compound & space group & method & remark & total magnetic moment [μB per formula unit] \\
\hline
Ag2O2(CO3) & Imm2 & DFT (r2SCAN) & - & 0.00 \\
RbNi2F5 & Imma & DFT (r2SCAN) & another spin order may be lower & 4.0 \\